| Crystal | Space group | Theory | Result |
|---|---|---|---|
| Cs4RuO4 | C2/m | r2SCAN+rVV10 | shortest Ru–O bond length 1.89 Å; shortest Cs–O bond length 2.87 Å |
| Hf4FePd | P4/mcc | r2SCAN | shortest Hf–Fe bond length 2.65 Å; dNN(Pd–Pd) 2.77 Å |
| ScZr2TaO | P4/mmm | r2SCAN | shortest Sc–O bond length 2.13 Å; shortest Zr–O bond length 2.27 Å; shortest Zr–Ta bond length 3.12 Å |
| FrAsH | C2/m | r2SCAN+rVV10 | shortest As–H bond length 1.54 Å; shortest Fr–H bond length 3.17 Å |